At the r²SCAN with HSE06 band edges level, an Al substitutional on Mg in Mg3SeS2 in Immm (Wyckoff position 4i (0, 0, 0.33), at the chemical potential limit that most favours the defect) (remark: further charges may be stable) shows a formation energy ΔEf with the Fermi level at the center of the bandgap of 0.15 eV. At the PBEsol level, LiNaBi2Te4 in P2/m shows a frequency of the lowest Γ-point optical mode (negative values denote imaginary frequencies) of 31.86 1/cm. According to r²SCAN, Mn2Co3Si in P-3m1 has a lattice mismatch strain with Ni(111) for the best simple match that retains symmetry of 7.3 %. According to r²SCAN, MnFe2CuN in P4/mmm has an elastic tensor component C11 of 322 GPa, an elastic tensor component C12 of 144 GPa, an elastic tensor component C13 of 81.2 GPa, an elastic tensor component C33 of 319 GPa, an elastic tensor component C44 of 27.6 GPa and an elastic tensor component C66 of 65.9 GPa. According to r²SCAN, Sr2InRuO6 in P21/c (at a temperature of 600 K) has a lattice contribution to the thermal conductivity of 2.0 W/m-K, an isotopically pure lattice thermal conductivity of 2.0 W/m-K, a lattice thermal conductivity at a grain size of 100 nm of 1.8 W/m-K, a lattice thermal diffusivity of 0.68 mm²/s, an isochoric heat capacity per unit volume of 3.00 MJ/(m³ K) and a specific-heat-weighted anharmonic phonon linewidth in percent of frequency of 6.7. According to r²SCAN, Ca4Pt4Si3 in C2/c has an average volume per atom of 19.8 Å^3/atom. According to HSE06+D3, a nanosheet of Na2HfI6 in R-3 (number of layers: 3) has a calculated minimum direct energy gap of 3.372 eV. According to HSE06, Sr3Mn2O8 in R-3m has a calculated band-gap energy of 3.63 eV.